Crystal & Symmetry & System & Theory & Result \\
\hline
Al2GeS & I-42d & at 600 K & r²SCAN & median free path ℓ of the phonons that carry heat 66 nm; median group speed of heat-conducting phonon modes 3.1 km s⁻¹; median heat-carrier lifetime 21 ps \\
Ca4SiP4 & P42/nmc & at 300 K & r²SCAN & median free path ℓ of the phonons that carry heat 43 nm; median group speed of heat-conducting phonon modes 3.6 km s⁻¹; median heat-carrier lifetime 9.9 ps \\
orthorhombic perovskite FeTbO3 & - & at 300 K & r²SCAN+U & median free path ℓ of the phonons that carry heat 52 nm; median group speed of heat-conducting phonon modes 2.9 km s⁻¹; median heat-carrier lifetime 16 ps \\
Ta2MnZn2O8 & C2/c & at 600 K & r²SCAN+U & median free path ℓ of the phonons that carry heat 17 nm; median group speed of heat-conducting phonon modes 2.4 km s⁻¹; median heat-carrier lifetime 6.6 ps \\
MgGaVO4 & P4122 & at 600 K & r²SCAN+U & median free path ℓ of the phonons that carry heat 60 nm; median group speed of heat-conducting phonon modes 4.3 km s⁻¹; median heat-carrier lifetime 13 ps \\
MnYTe3 & P2_1/m & at 300 K & r²SCAN+rVV10 & median free path ℓ of the phonons that carry heat 18 nm; median group speed of heat-conducting phonon modes 1.8 km s⁻¹; median heat-carrier lifetime 9.7 ps \\
SmSI & R-3m & at 300 K & r²SCAN+rVV10 & median free path ℓ of the phonons that carry heat 20 nm; median group speed of heat-conducting phonon modes 1.5 km s⁻¹; median heat-carrier lifetime 12 ps \\
Cu2MnAlSe4 & I-4 & at 300 K & r²SCAN & median free path ℓ of the phonons that carry heat 130 nm; median group speed of heat-conducting phonon modes 2.1 km s⁻¹; median heat-carrier lifetime 45 ps \\
Cd3Te2Se & Cc & at 300 K & r²SCAN+rVV10 & median free path ℓ of the phonons that carry heat 170 nm; median group speed of heat-conducting phonon modes 1.7 km s⁻¹; median heat-carrier lifetime 94 ps \\
FeSeO4F & C2/c & at 600 K & r²SCAN+U & median free path ℓ of the phonons that carry heat 3.7 nm; median group speed of heat-conducting phonon modes 2.8 km s⁻¹; median heat-carrier lifetime 1.4 ps \\
Sc2ZnO4 & Fd-3m & at 600 K & r²SCAN & median free path ℓ of the phonons that carry heat 38 nm; median group speed of heat-conducting phonon modes 3.9 km s⁻¹; median heat-carrier lifetime 9.7 ps \\
MnVP2O8F2 & P-1 & at 600 K & r²SCAN+U & median free path ℓ of the phonons that carry heat 6.5 nm; median group speed of heat-conducting phonon modes 3.2 km s⁻¹; median heat-carrier lifetime 2.1 ps \\
NbY3O7 & C222_1 & at 300 K & r²SCAN & median free path ℓ of the phonons that carry heat 12 nm; median group speed of heat-conducting phonon modes 3.0 km s⁻¹; median heat-carrier lifetime 3.3 ps \\
BiAlCdTe & R3m & at 300 K & r²SCAN+rVV10 & median free path ℓ of the phonons that carry heat 89 nm; median group speed of heat-conducting phonon modes 1.6 km s⁻¹; median heat-carrier lifetime 55 ps \\
chalcopyrite MgSiN2 & I-42d & at 600 K & r²SCAN & median free path ℓ of the phonons that carry heat 43 nm; median group speed of heat-conducting phonon modes 5.8 km s⁻¹; median heat-carrier lifetime 6.3 ps \\
LiSr2BeB3O8 & P2_1/c & at 300 K & r²SCAN & median free path ℓ of the phonons that carry heat 9.5 nm; median group speed of heat-conducting phonon modes 2.9 km s⁻¹ \\